DFT results

AgCoTeO₆ (Cc, no. 9) / r2SCAN+U / electric field gradient Vzz at Te: 6.19 ×10²¹ V/m² / (Vxx − Vyy)/Vzz at the Te site: 0.66
Zn₂In₂S₅ (P6₃mc, no. 186) / r2SCAN + spin-orbit coupling (remark: The undoped crystal's own electrons and holes change the coefficient by 10 μV/K or more up to 10¹⁹ per cm³ at 600 K and up to 10¹⁹ at 900 K, and the second set's often at heavier doping and lower temperature too. Those values, of which some even have their sign reversed, hang on the gap, and on giving electrons and holes the same relaxation time. r2SCAN usually makes a gap too narrow. HSE06 gives these bands a gap of 0.85 eV) / undoped conductivity σ divided by scattering time τ at 300 K: 0.0012 ×10¹⁸ per Ω m s / undoped conductivity σ divided by scattering time τ at 600 K: 0.11 ×10¹⁸ per Ω m s / undoped conductivity σ divided by scattering time τ at 900 K: 0.60 ×10¹⁸ per Ω m s
alpha-selenious anhydride, (001)-plane biaxial strain: -1% / r2SCAN+D3(BJ) / lattice parameter a: 8.246 Å / lattice parameter c: 5.078 Å / crystallographic density Dx: 4.270 g/cm3 / avg. NN distance rNN: 1.688 Å / minimum distance from Se to its nearest neighbors: 1.629 Å / longest Se bond length in the first coordination shell: 1.804 Å [measured: unstrained SeO2 (selenolite, P42/mbc): a = 8.37, c = 5.06 Å; unstrained SeO2 (selenolite, tetragonal, P42/mbc): density 4.161 g/cm³ (299 K, X-ray diffraction)]
Na₂CoO₃ (Cmc2₁, no. 36) / r²SCAN / highest magnetic moment on any atom: 2.82 Bohr magnetons / saturation magnetization: 0.00 T / energy change from FM to the most stable non-FM ordering: -304 meV per magnetic atom
rynersonite (calcium metatantalate), temp. 300 K / r²SCAN / κ_lat: 6.0 W m-1 K-1 / lattice thermal conductivity κ_pure of isotopically pure material: 6.0 W m-1 K-1 / phonon thermal conductivity κph in grains of size 100 nm: 4.5 W m-1 K-1 / lattice thermal diffusivity αL: 2.4 mm²/s / constant-volume volumetric heat capacity ρc_v: 2.54 MJ/(m³ K) / heat-capacity-weighted anharmonic linewidth-to-frequency ratio in percent: 2.0
CaYRu₂In₄ (Amm2, no. 38) / r²SCAN / plasma frequency: 3.09 eV / rms electron group velocity at EF: 4.38 ×10⁵ m/s / resistivity–mean free path product (ρλ): 23.7 ×10⁻¹⁶ Ω m² / minimum plasma energy ħω_p: 2.60 eV / largest principal value of ωp: 3.69 eV / product of resistivity and electron mean free path along the most favourable axis: 17.2 ×10⁻¹⁶ Ω m²
Rb₂PuHCl₆ (P1̄, no. 2) / r2SCAN+U / mean atoms-in-molecules (AIM) charge on Rb: 0.88 e / mean atoms-in-molecules (AIM) charge on Pu: 2.07 e / mean atoms-in-molecules (AIM) charge on H: 0.44 e / mean atoms-in-molecules (AIM) charge on Cl: -0.71 e
amorphous P10Te90 / r2SCAN+rVV10 (remark: a learned potential made the glass; this method failed its lab check; its conductivities tend to be low) / Allen-Feldman thermal conductivity at 600 K: 0.150 W m-1 K-1
CaLu2O4 (Pnma), Lu on Ca's site / r2SCAN with HSE06 band edges / number of unpaired spins in charge state +1: 0.00 / number of unpaired spins in charge state 0: 1 / number of unpaired spins in charge state -1: 0.00
CaLaGa₃S₇ (P2₁, no. 4) / r²SCAN (remark: signs depend on the cell's orientation) / piezoelectric matrix element e14 (stress-charge form): 0.19 C/m² / piezoelectric matrix element e16 (stress-charge form): -0.23 C/m² / piezoelectric matrix element e21 (stress-charge form): -0.05 C/m² / piezoelectric matrix element e22 (stress-charge form): -0.08 C/m² / piezoelectric matrix element e23 (stress-charge form): -0.01 C/m² / piezoelectric matrix element e25 (stress-charge form): 0.11 C/m²
Ni₁₅Al₄Si (P4/mmm, no. 123) / r²SCAN / incompressibility: 209 GPa
Pd₄P (Cmmm, no. 65) / r²SCAN / E_f: -0.43 eV per atom
LaAu₂Ge₂ (Fmmm, no. 69) / HSE / calculated bandgap energy: 0.00 eV
HfSnS₄ (P3m1, no. 156), under uniaxial strain of +3% in the [11̄00] direction / HSE06+D3 / avg. transverse strain εT: -0.602 %
Ca₃Co₄Ge₄ (I4̄3m, no. 217) / r²SCAN / N(EF): 0.52 per eV per atom
La₃AgSiS₇ (P6₃, no. 173), Ag vacancy / r2SCAN with HSE06 band edges / zero-phonon line for electron capture in charge state 0: 1.94 eV / lattice relaxation energy for electron capture by the 0 charge state: 0.46 eV / mean phonon energy of the q → q − 1 electron-capture transition with q = 0: 23 meV / classical ΔEb for nonradiative electron capture at charge 0: 1.18 eV / emission peak energy for radiative electron capture in charge state 0: 1.48 eV / luminescence band width at 300 K for capture of an electron by the defect with charge 0: 0.38 eV